Calculated properties

MnTe₂S₆ (space group C2/m, #12)
functional: r²SCAN+rVV10
remark: other calculations of this phase find no net moment
total spin moment: 3.00 μB per formula unit

ScHfN₂ (space group P4/nmm, #129)
functional: r2SCAN
total magnetic moment: 0.00 μB per formula unit

Ba₂Cd (space group I4/mmm, #139)
functional: rev-vdW-DF2
total spin moment: 0.00 μB/formula unit

AgAlS₂ (space group Pna2₁, #33)
functional: HSE06
net magnetic moment: 0.00 μB per formula unit